Simulation summary

When ZrIn2 [I41/amd] is calculated with r2SCAN with the coupling to phonons, the Sommerfeld coefficient γ in r2SCAN is 2.64 mJ/(mol K²).

When La2PtGe [Amm2] is calculated with r2SCAN with the coupling to phonons, the Sommerfeld coefficient γ in r2SCAN is 4.85 mJ/(mol K²).

We ran r2SCAN with the coupling to phonons on Ac3ThBi4 [Pm-3m] and found that its Sommerfeld coefficient γ in r2SCAN is 6.99 mJ/(mol K²).

When Zr3TiN4 [R-3m] is calculated with r2SCAN with the coupling to phonons, the Sommerfeld coefficient γ in r2SCAN is 11.92 mJ/(mol K²).

We ran r2SCAN with the coupling to phonons on Pr3Re2N6 [I4/mmm] and found that its Sommerfeld coefficient γ in r2SCAN is 22.61 mJ/(mol K²).

When Y4ThAs5 [I4/m] is calculated with r2SCAN with the coupling to phonons, the Sommerfeld coefficient γ in r2SCAN is 5.50 mJ/(mol K²).